{"formula": "monoclinic MgHgO2", "sg": "C2/c", "xc": "r²SCAN", "mean on site force constant (Mg) [N/m]": 136, "mean on site force constant (Hg) [N/m]": 262, "mean on site force constant (O) [N/m]": 183}
{"formula": "tetragonal CdS2", "sg": "P-421m", "xc": "G0W0 with spin-orbit coupling", "calculated band gap [eV]": 2.8}
{"formula": "monoclinic Na2PdBr6", "sg": "P21/c", "xc": "r2SCAN+rVV10", "energy of formation [eV/atom]": -1.0}
{"formula": "NbRuRhIr", "sg": "Pmmm", "case": "193Ir Mössbauer spectrum", "xc": "r²SCAN", "isomer shift against Ir metal (Ir) [mm/s]": 1.17}
{"formula": "orthorhombic K2Mg3SiP4", "sg": "C222", "xc": "r²SCAN", "energy above hull [meV/atom]": 29, "cohesive energy [eV/atom]": 3.19, "density [g/cm³]": 2.07}
{"formula": "tetragonal CsS2", "sg": "I-42d", "xc": "HSE", "calculated least direct gap [eV]": 2.82, "calculated band gap with spin-orbit coupling [eV]": 2.80}
{"formula": "hexagonal HfZn2", "sg": "P-62m", "xc": "r²SCAN", "energy of formation [eV/atom]": -0.3}
{"formula": "monoclinic Ba2CuWO6", "sg": "C2/m", "xc": "HSE", "sizes of the largest moments within atomic spheres (Cu) [μB]": 0.74}
{"formula": "Cs2CoO3", "sg": "Cmce", "case": "(001) surface, ending in half a plane of O over Co", "xc": "r2SCAN+U", "moment within spheres of topmost atoms (Co) [μB]": 1.96, "moment within spheres of topmost atoms (O) [μB]": 0.24}
{"formula": "LiC5H3O2N4·2H2O", "sg": "P1", "xc": "r2SCAN+rVV10", "shear modulus [GPa]": 11.0, "Young's modulus [GPa]": 29.3, "Poisson ratio": 0.33, "density [g/cm³]": 1.73, "hydrostatic bulk modulus [GPa]": 19.2, "universal anisotropy index": 22}
{"formula": "trigonal vanadium pentoxide (V2O5)", "sg": "P321", "expt.": "V2O5 (Pmmn): bulk modulus 50 GPa", "xc": "r2SCAN+rVV10", "bulk modulus [GPa]": 7}
{"formula": "cubic Li4HF3", "sg": "Pm-3m", "xc": "HSE", "remark": "without LO-TO splitting", "top optical phonon [cm-1]": 967}
{"formula": "Pr(HCO2)3", "sg": "R3m", "xc": "r²SCAN", "field gradient Vzz (H) [×10²¹ V/m²]": 2.40, "field gradient's asymmetry (H)": 0.06, "quadrupole coupling size (H) [MHz]": 0.166, "highest NQR line (H) [MHz]": 0.127, "field gradient Vzz (C) [×10²¹ V/m²]": 4.46, "field gradient's asymmetry (C)": 0.60}
{"formula": "rhombohedral ScAgSeTe", "sg": "R-3m", "case": "pressurized to 0.5 GPa", "xc": "r²SCAN", "lattice constant a [Å]": 4.419, "lattice constant c [Å]": 34.98, "density [g/cm³]": 6.051, "mean distance to the nearest neighbour [Å]": 2.759, "shortest distance from Se to its first shell of neighbours [Å]": 2.670, "longest distance from Se to its first shell of neighbours [Å]": 2.837}
{"formula": "WIr3 on top of gallium arsenide (100)", "xc": "r2SCAN with HSE06 band edges", "remark": "this method failed its lab check", "electron barrier [eV]": 0.59, "hole barrier [eV]": 0.64}
{"formula": "orthorhombic ZnGa", "sg": "Cmcm", "xc": "r²SCAN", "bulk modulus [GPa]": 74}
{"formula": "trigonal Ho2O2(CN2)", "sg": "P-3m1", "xc": "r²SCAN", "field gradient Vzz (N) [×10²¹ V/m²]": 1.53, "field gradient's asymmetry (N)": 0.00, "quadrupole coupling size (N) [MHz]": 0.755, "highest NQR line (N) [MHz]": 0.567}
{"formula": "tetragonal PdCuAu14", "sg": "P4/mmm", "xc": "r²SCAN", "nearest neighbours (Cu–Au) [Å]": 2.84, "nearest neighbours (Au–Au) [Å]": 2.85, "nearest neighbours (Pd–Au) [Å]": 2.86}
{"formula": "rock salt aluminum nitride", "case": "Mg-on-Al substitution (Mg_{Al}), at the allowed chemical potentials that minimize its formation energy", "xc": "r2SCAN with HSE06 band edges", "formation energy with Fermi level in mid gap [eV]": -1.08}
{"formula": "trigonal CuOsF6", "sg": "P-31c", "xc": "r²SCAN", "nearest neighbours (Os–F) [Å]": 1.92, "nearest neighbours (Cu–F) [Å]": 2.08}
{"formula": "tetragonal AgZn2AlS4", "sg": "I-42m", "xc": "r2SCAN+rVV10", "density [g/cm³]": 4.06, "energy above competing phases [meV/atom]": 12, "cohesive energy [eV/atom]": 3.74}
{"formula": "H-type lanthanum disilicate", "sg": "P-1", "case": "C-on-O substitution (C_{O}), 2i site at (0.3, 0.9, 0.98)", "xc": "HSE", "remark": "further charges may be stable", "emission width at 300 K (hole capture at charge -1) [eV]": 0.86}
{"formula": "Tb2SnS5", "sg": "Pbam", "case": "at 600 K", "xc": "r²SCAN", "lattice thermal conductivity (a) [W/(m K)]": 1.4, "lattice thermal conductivity (b) [W/(m K)]": 1.8, "lattice thermal conductivity (c) [W/(m K)]": 2.4}
{"formula": "CoNi2Sn4", "sg": "R-3m", "xc": "r²SCAN", "remark": "metallic, and in good metals electrons carry most of the heat", "bulk over shear modulus": 2.07, "longitudinal sound speed [km/s]": 4.47, "transverse sound speed [km/s]": 2.42, "mean sound speed [km/s]": 2.70, "Debye temperature [K]": 305, "minimum lattice thermal conductivity [W/(m K)]": 0.74}